Computed values

Cs3RbBr4 (Cmmm) by PET-OMAD-S+D3(BJ) (machine-learned potential) -> V/N 42 A^3/atom
Li2Pr2Ge3 (Cmcm), neutral vacant Ge site (Va_Ge), site 8f at 0 0.06 0.57, Ge-rich by r2SCAN -> formation enthalpy 1.8 eV
Ga2AlPSe3 (Cm) by HSE06 -> computed electronic band gap 1.6 eV
CaVO3 (R-3c) by r2SCAN -> local magnetic moment on V 0.82 μ_B
SrMgRh4 (F-43m) by r2SCAN -> unscreened Drude ħω_p 4.78 eV, lowest plasmon excitation energy 9.59 eV, plasmonic FOM (−Re ε/Im ε) at 633 nm 1.1, αs (opaque sample) 29 %, visible light transmittance of a 10 nm film 26 %, average interband ε₂ between 800 and 2500 nm 57
TeSeO4 (Cc), O–Se antisite pair, charge: 0 by r2SCAN (remark: ends as another defect, in which an exchanged atom lies far from the site that it was given) -> formation energy of a close antisite pair 3.69 eV
Sr3TiIrO7 (I4mm), Mössbauer signal from 193Ir nuclei by r2SCAN -> Ir Mössbauer isomer shift with respect to iridium metal -1.22 mm/s
Nb2NiGe2 (C2/m) by HSE12s -> computed electronic band gap 0.0 eV
Sr2ZnCoO2S2 (P3m1) by r2SCAN -> basal-plane hole effective mass 4.1 m_0
La4RuIr (C2/c) by r2SCAN -> ħω_p 2.98 eV, rms Fermi velocity ⟨v_F²⟩^(1/2) 3.60 ×10⁵ m/s, product of resistivity and mean free path 21.1 ×10⁻¹⁶ Ω m², lowest Drude plasma frequency 1.89 eV, ħω_p (max) 3.63 eV, best-axis ρλ 14.9 ×10⁻¹⁶ Ω m²
K2BaHg2Se4 (C2/m) by r2SCAN+rVV10 -> selenium 4p occupation number per atom 5.1, occupied Se 4p band center relative to the valence band maximum -1.53 eV
melt-quenched amorphous La21.8Hf15.2O63 by r2SCAN+rVV10 (remark: a learned potential made the glass) -> optical relative permittivity ε_opt 4.25, static dielectric constant 24.3
Li2Sr2Ge3 (Cmcm) by PBEsol -> V/N 23 A^3/atom
Ti6CoSe2 (P-62m) by mBEEF -> computed electronic band gap 0.0 eV
beta-Si3N4 (P6_3/m), Ge–P defect pair (Ge_Si–P_Si) by HSE06 (remark: Ge_Si–P_Si(-3) has rearranged away from the named sites; some electrons of Ge_Si–P_Si(-3) may be the host's own) -> metastable transition level ε(3-/2-) measured from the VBM 4.67 eV, metastable transition level ε(3-/2-) measured down from the CBM 1.11 eV
MgWO4 (C2/c) by r2SCAN+rVV10 -> root mean square displacement (RMSD) of O along the crystallographic a axis at 298 K 0.082 Å, RMS atomic displacement (O, b axis, 298 K) 0.091 Å, rms displacement of O along c at 298 K 0.085 Å
Nb2V2Pt (P2/m) by PBEsol -> density of states N(E) averaged over approximately EF ± 0.4 eV 1.132 states/eV per atom
CsPtCuH6 (P312) by HSE06 -> computed direct band gap 2.81 eV, computed SOC-corrected band gap 2.34 eV, computed smallest same-k valence-to-conduction gap with SOC 2.83 eV
MoPt2Au (P4/mmm), on the lattice of MoPt2Cu by EAM (force field) -> lowest zone-centre optic mode frequency (negative when imaginary) 84.09 cm^-1
CsAsS (C2/m) by r2SCAN+rVV10 -> average Bader charge of Cs 0.79 e, average Bader charge of As 0.15 e, average Bader charge of S -0.94 e
β-SnB4O7, C atom occupying an O lattice site (C_O), site 4b at 0.22 0.87 0.27 by r2SCAN with HSE06 band edges (remark: further charges may be stable) -> ZPL energy for electron capture by the -1 charge state 2.44 eV, dFC (electron capture, initial charge state -1) 1.52 eV, ⟨ħω⟩ (e⁻ capture, initial q = -1) 75 meV, classical energy barrier to non-radiative electron capture by the defect in charge state -1 0.14 eV, photoluminescence peak energy for radiative recombination of a conduction-band electron with the defect in charge state -1 0.92 eV, photoluminescence linewidth at room temperature for recombination of a conduction-band electron with the defect in charge state -1 0.84 eV
melt-quenched amorphous Nb18.2Hf10Te2.1O69.7 by r2SCAN+rVV10 (remark: a learned potential made the glass; this method failed its lab check; its conductivities tend to be low) -> thermal conductivity (Allen-Feldman, 100 K) 0.382 W/mK, thermal conductivity (Allen-Feldman, 150 K) 0.521 W/mK, thermal conductivity (Allen-Feldman, 200 K) 0.623 W/mK, thermal conductivity (Allen-Feldman, 250 K) 0.698 W/mK, thermal conductivity (Allen-Feldman, 400 K) 0.825 W/mK, thermal conductivity (Allen-Feldman, 500 K) 0.868 W/mK
VTiCN (P4/nmm) by MACE-MPA-0 (machine-learned potential) -> lowest zone-centre optic mode frequency (negative when imaginary) 150.1 cm^-1
GeMoO2 (P2/c) by r2SCAN+U -> volume dependence of the magnetic moment, ∂ln m/∂ln V 0.67, K 93.7 GPa